Calculated properties

## lithium pyrosilicate (space group P4̄2₁m), valence-band holes
r2SCAN+SOC results
remark: The holes are so heavy that they may hop rather than move in bands, which the calculation assumes
Seebeck coefficient at 600 K (doping 1e+18 per cm³): 850 μV/K
Seebeck coefficient at 600 K (doping 1e+19 per cm³): 652 μV/K
Seebeck coefficient at 600 K (doping 1e+20 per cm³): 454 μV/K
Seebeck coefficient at 600 K (doping 1e+21 per cm³): 256 μV/K